Computed values

KBiOSe (P4/nmm) / PBEsol, harmonic / upper-to-lower edge frequency ratio of the lowest phonon band gap (PBEsol, 1 if no gap): 2.31 / harmonic ZPVE at the GGA-PBEsol level: 27.6 meV atom⁻¹ / vibrational entropy at 298 K (PBEsol): 160.8 J/(mol K) / constant-volume heat capacity at 298 K (PBEsol, harmonic approximation): 93.6 J/(mol K)